Simulation summary

Ag6CuCrF12 (R-3) by r²SCAN -> largest on-site spin moment 2.870 Bohr magnetons
ordered SnS1.5Se0.5 (Imm2), (001) biaxial strain, ε = +0.75% by r²SCAN -> calculated VBM–CBM gap 1.08 eV